First-principles data

Formula & Symmetry & Method & Result \\
\hline
La2Ni3PdSn4 & P-4m2 & r2SCAN meta-GGA & interband ε2 (3 eV) 9.3; interband ε2 (5 eV) 7.5 \\
Ca$_2$Ni$_4$Ge$_3$P & P4mm & r2SCAN meta-GGA & interband ε2 (0.5 eV) 46; interband ε2 (0.75 eV) 27; interband ε2 (1 eV) 16; interband ε2 (1.25 eV) 13; interband ε2 (1.5 eV) 11; interband ε2 (2 eV) 7.5 \\
Mn$_2$AuC & P6$_3$/mmc & r2SCAN meta-GGA & interband ε2 (0.5 eV) 65; interband ε2 (0.75 eV) 59; interband ε2 (1 eV) 65; interband ε2 (1.25 eV) 47; interband ε2 (1.5 eV) 33; interband ε2 (2 eV) 21 \\
Zr2RuGe2 & C2/m & r2SCAN meta-GGA & interband ε2 (3 eV) 15; interband ε2 (5 eV) 11 \\
ZrWFe4 & F-43m & r2SCAN meta-GGA & interband ε2 (0.5 eV) 32; interband ε2 (0.75 eV) 59; interband ε2 (1 eV) 56; interband ε2 (1.25 eV) 38; interband ε2 (1.5 eV) 32; interband ε2 (2 eV) 30 \\
MgHf$_3$Pd$_4$ & P4/mmm & r2SCAN meta-GGA & interband ε2 (3 eV) 7.2; interband ε2 (5 eV) 10 \\
ScMg$_5$ & P4/mmm & r2SCAN meta-GGA & interband ε2 (3 eV) 5.8; interband ε2 (5 eV) 1.7 \\
Y$_4$PtIn$_{12}$ & Im$\bar{3}$m & r2SCAN meta-GGA & interband ε2 (3 eV) 13; interband ε2 (5 eV) 7.0 \\
Y8Si11 & Imm2 & r2SCAN meta-GGA & interband ε2 (0.5 eV) 57; interband ε2 (0.75 eV) 38; interband ε2 (1 eV) 25; interband ε2 (1.25 eV) 23; interband ε2 (1.5 eV) 27; interband ε2 (2 eV) 23 \\
Mn3Al5 & I4/mmm & r2SCAN meta-GGA & interband ε2 (3 eV) 17; interband ε2 (5 eV) 10 \\
La$_2$Pd$_4$GaSn & P$\bar{3}$m1 & r2SCAN meta-GGA & interband ε2 (0.5 eV) 83; interband ε2 (0.75 eV) 33; interband ε2 (1 eV) 19; interband ε2 (1.25 eV) 10; interband ε2 (1.5 eV) 8.2; interband ε2 (2 eV) 7.1 \\
Ba$_2$Ni$_3$Si$_5$ & Ibam & r2SCAN meta-GGA & interband ε2 (3 eV) 11; interband ε2 (5 eV) 8.6 \\